Computed values

crystal; symmetry; method; magnetic moment per atom [μB per atom]
orthorhombic BiLaSe3; Cmcm; r²SCAN+rVV10; 0.00
tetragonal AgBr4FeTl; I-4; r²SCAN+U+rVV10; 0.57